[DFT-HSE06] C₁₄H₁₀ClN₃O₄ in P1̄, #2: computed min. direct gap = 2.29 eV, bandgap calculated with spin–orbit coupling (SOC) = 2.29 eV
[DFT-HSE06] CsUNbO₆ in P2₁/c, #14: computed min. direct gap = 4.27 eV, bandgap calculated with spin–orbit coupling (SOC) = 3.91 eV, computed lowest direct energy gap with spin–orbit effects = 3.91 eV